{"compound": "Zr5Sb4", "space_group": "#193", "method": "DFT (r2SCAN)", "heat capacity at constant pressure at 300 K [J/(mol K)]": 223.2, "specific heat at 300 K [J/(g K)]": 0.237, "electrons part of heat capacity [J/(mol K)]": 3.6}
{"compound": "Sc2Mg2Cu2AgZn", "space_group": "#115", "method": "DFT (r2SCAN)", "energy above hull [meV/atom]": 25, "cohesive energy [eV/atom]": 3.19, "states at Fermi level [per eV per atom]": 0.59, "unenhanced Sommerfeld coefficient [mJ/(mol K²)]": 11.20, "density [g/cm³]": 5.33}
{"compound": "Hf3Po2", "space_group": "#139", "method": "r²SCAN+rVV10", "energy above hull [meV/atom]": 0.0, "cohesive energy [eV/atom]": 5.45, "states at Fermi level [per eV per atom]": 0.58, "unenhanced Sommerfeld coefficient [mJ/(mol K²)]": 6.85, "density [g/cm³]": 12, "formation energy with spin-orbit coupling [eV/atom]": -0.385}
{"compound": "HfRhIrIn", "space_group": "#119", "method": "DFT (r2SCAN)", "energy above hull [meV/atom]": 0.0, "cohesive energy [eV/atom]": 6.16, "states at Fermi level [per eV per atom]": 0.23, "unenhanced Sommerfeld coefficient [mJ/(mol K²)]": 2.16, "density [g/cm³]": 14.58, "formation energy with spin-orbit coupling [eV/atom]": -0.823}